* Ba4ZrO6 (I4/mmm, tetragonal): r2SCAN magnetic moment 0.00 μB/formula unit
* BaFe(CO3)2 (P-1, triclinic): r2SCAN+U magnetic moment 0.00 μB/formula unit
* NaBaBr3 (Cmcm, orthorhombic): r2SCAN magnetic moment 0.00 μB/formula unit
* CoRh (P-6m2): PBE magnetic moment 2.48 μB/formula unit
* RbLiIrCl6 (P-31c, trigonal): r2SCAN (remark: another spin order may be lower) magnetic moment 1.00 μB/formula unit
* Ta3MnFe2 (P4/mmm, tetragonal): LDA (VWN) (remark: doubtful) magnetic moment 1.59 μB/formula unit
* Sc3InSe6 (C2/c, monoclinic): r2SCAN+rVV10 magnetic moment 0.00 μB/formula unit
* FeCoB2 (P2_1/m, monoclinic): PBE (remark: other calculations of this phase find no net moment) magnetic moment 1.07 μB/formula unit
* BiInTeSe (R3m, rhombohedral): HSE06+D3 magnetic moment 0.00 μB/formula unit
* Co23Ni3 (P-43m, cubic): r2SCAN magnetic moment 44.86 μB/formula unit
* sodium iridate (Na2IrO3) (C2/m, monoclinic): r2SCAN (remark: in its own antiferromagnetic order) magnetic moment 0.00 μB/formula unit
* NaPtGa2 (R-3m, rhombohedral): r2SCAN magnetic moment 0.00 μB/formula unit
* GdPd2Si2 (Fmmm, orthorhombic): PBEsol+SOC (remark: another spin order may be lower) magnetic moment 6.99 μB/formula unit
* B2 cobalt monosilicide: WC magnetic moment 0.48 μB/formula unit
* Gd4PtCd (F-43m): r2SCAN magnetic moment 3.83 μB/formula unit
* Zr2TiN4 (Amm2, orthorhombic): r2SCAN magnetic moment 0.00 μB/formula unit